Computed values

* defect chalcopyrite zinc aluminum selenide: r²SCAN largest component of the Pockels tensor 2.35 pm/V, maximum electro-optic figure of merit n³r 31.4 pm/V, maximum electro-optic figure of merit n³r/ε (ε along the field) 3.78 pm/V
* Hf3Ru2Zn in P4/mmm: r²SCAN partial DOS of Hf 5d states at EF per eV and Hf atom 0.15, partial DOS of Ru 4d states at EF per eV and Ru atom 0.085, partial DOS of Zn 3d states at EF per eV and Zn atom 0.004